Compound; Symmetry; Method; Margin from the conduction edge up to the lowest empty d level by G0W0 from HSE06 [eV]
Cu2O3; R-3c, rhombohedral; spin-polarised G₀W₀@HSE06; 0.00